Computed values

HSE06 run on PbNb2O6 (space group C2/m) finished: conventional cell volume (18 atoms) = 267.1 Å³, volume per atom = 14.84 Å³